formula & symmetry & case & theory & remark & net magnetization [μ_B/atom] \\
\hline
F6KNpRb2 & #14 & - & r2SCAN+U & - & 0.40 \\
Co2Mn & #140 & - & HSE & - & 1.16 \\
Mn2CoAl2B2 & Cmmm & - & LDA & - & 0.14 \\
ZnNiCr4Se8 & F-43m & - & r²SCAN & - & 0.71 \\
thiospinel CuRh2S4 & - & - & r²SCAN & - & 0.00 \\
O12Pb4Ti3Zr & #107 & - & HSE & - & 0.00 \\
HgPuRuO6 & C2/c & - & r2SCAN+U & - & 0.00 \\
Ba3OsN3 & P63/m & - & r²SCAN & - & 0.00 \\
Ba3O4 & #186 & - & r²SCAN & - & 0.00 \\
B3Mo8 & #75 & - & r²SCAN & - & 0.00 \\
Fe2Mn3 & #166 & - & r²SCAN & the magnetic order is undecided & 0.00 \\
Li3Sn4Zn2 & #194 & - & r2SCAN+rVV10 & - & 0.00 \\
O6PbRhRu & #149 & external pressure of 8 GPa & GGA-PBEsol & - & 0.10 \\
ScFe6Sn4Ge2 & P6/mmm & - & r²SCAN & - & 0.00 \\
Ba3Cr2S6 & #167 & - & r²SCAN & - & 0.00 \\
Br6Li2MnTl (100) & #2 & 15.6 Å thick layer & GGA-PBEsol & - & 0.40 \\
B8Hf3V & #191 & - & r²SCAN & - & 0.00 \\
Co3MgP2 & #12 & - & r²SCAN & - & 0.00 \\
Cl4F2RuTl2 & #12 & - & r2SCAN+rVV10 & - & 0.00 \\
Eu2MgReO6 & P21/c & - & r²SCAN & - & 1.50 \\
V3SnO8 & P2 & - & r²SCAN & - & 0.25 \\
delta-Gd6O12U & - & - & TASK & - & 2.21 \\
beta-MnS & #216 & - & HSEsol & - & 0.00 \\
Cl3CrFK2 & #71 & - & r2SCAN+U & - & 0.00 \\